DFT results

## CrPSe2S2 (C2/m)
r²SCAN+rVV10 results
total spin moment: 0.00 μB per formula unit

## Rh2WO7 (P21)
r²SCAN+rVV10 results
remark: the magnetic order is undecided
total spin moment: 1.67 μB per formula unit

## IrWO5 (Cc)
r²SCAN+rVV10 results
remark: the magnetic order is undecided
total spin moment: 0.03 μB per formula unit

## Fe4Co3O2 (I4/mmm)
DFT (PBE) results
total spin moment: 18.57 μB per formula unit

## WNCl3 (P-1)
HSE06+D3 results
total spin moment: 0.00 μB per formula unit

## LiNbO2F2 (P2_1/c)
r²SCAN+rVV10 results
total spin moment: 0.00 μB per formula unit

## Ca2PbCuF8 (P-1)
r²SCAN+U results
total spin moment: 1.00 μB per formula unit

## NiNb2N4 (P2/c)
r2SCAN meta-GGA results
total spin moment: 0.00 μB per formula unit

## Sr2CuF6 (Cmce)
HSE06 hybrid DFT results
total spin moment: 1.00 μB per formula unit

## AgGaSnS4 (I-4)
r2SCAN meta-GGA results
total spin moment: 0.00 μB per formula unit

## Li19Cd10In2Sn8SbS39 (P1)
r2SCAN meta-GGA results
total spin moment: 0.00 μB per formula unit

## KNa2IrO4 (I-4)
r2SCAN meta-GGA results
total spin moment: 2.0 μB per formula unit

## Fe2MnSb (Cmcm)
r2SCAN meta-GGA results
total spin moment: 0.00 μB per formula unit

## Mg2Fe13V8O32 (C2/m)
r2SCAN meta-GGA results
total spin moment: 2.00 μB per formula unit

## Cs2HgFeBr6 (I4/mmm)
r²SCAN+U+rVV10 results
total spin moment: 4.0 μB per formula unit

## NbVO4 (I4_1md)
PBE+U results
total spin moment: 2.00 μB per formula unit

## Zr2CN (R-3m)
r2SCAN meta-GGA results
total spin moment: 0.00 μB per formula unit

## Na3NiO3 (P-1)
r2SCAN meta-GGA results
total spin moment: 0.00 μB per formula unit

## PuMg2 (Fd-3m)
LDA (VWN) results
remark: another spin order may be lower
total spin moment: 6.07 μB per formula unit

## ScNb4Te4 (I4/m)
r²SCAN+rVV10 results
total spin moment: 0.00 μB per formula unit

## CdFeO2 (P4/mmm)
DFT-LDA results
remark: another spin order may be lower
total spin moment: 3.15 μB per formula unit

## LiPd7 (Fm-3m)
r2SCAN meta-GGA results
remark: the magnetic order is undecided
total spin moment: 1.58 μB per formula unit

## V4O5F7 (P1)
r²SCAN+U results
remark: the magnetic order is undecided
total spin moment: 3.00 μB per formula unit

## RbNaV2O6 (C2/c)
r2SCAN meta-GGA results
total spin moment: 0.00 μB per formula unit

## Sr2CaBr6 (Pnma)
r²SCAN+rVV10 results
total spin moment: 0.00 μB per formula unit

## CsMgPO4 (P2_1/c)
r2SCAN meta-GGA results
total spin moment: 0.00 μB per formula unit

## Th5Cu6 (Cmmm)
r2SCAN meta-GGA results
total spin moment: 0.00 μB per formula unit

## CrAsO4 (Cmcm)
r²SCAN+U results
total spin moment: 0.00 μB per formula unit

## AgScSe2 (P-3m1)
r²SCAN+rVV10 results
total spin moment: 0.00 μB per formula unit

## Tl2NiHfO6 (R3)
r²SCAN+U results
total spin moment: 0.00 μB per formula unit

## Cs5Nb2S4Br9 (Immm)
r²SCAN+rVV10 results
total spin moment: 0.00 μB per formula unit

## MgMnNiAl (F-43m)
r2SCAN meta-GGA results
total spin moment: 4.0 μB per formula unit